Formula; Space group; Functional; Result
Ge8MoNiTiW; Pm; GGA-PBE; cell volume V (12 atoms) 195.3 Å³
Ni3Ru2Al3; Pmm2; PET-OMat-S (machine-learned potential); "cell volume V (Z = 1) 101.0 Å³; volume per atom 12.62 Å³"
NTe3Y3; P2_1/c; r2SCAN+rVV10; cell volume V (Z = 4) 786.8 Å³
LaPt2Zn2; Fmmm; optPBE-vdW; cell volume V (20 atoms) 402.1 Å³
FeNiSi2; P2_1; GGA-PBE; "cell volume V 88.96 Å³; number of atoms in the cell 8"
WGe2SiO8; C2/m; SevenNet-0+D3(BJ) (machine-learned potential); "cell volume V 234.8 Å³; number of formula units Z 2; volume per atom 9.784 Å³"
Al6Co2PtRh3; Cmmm; GGA-PBEsol; "cell volume V (Z = 2) 305.8 Å³; volume per atom 12.74 Å³"
HfFeSb; F-43m; r²SCAN; cell volume V (Z = 4) 229.6 Å³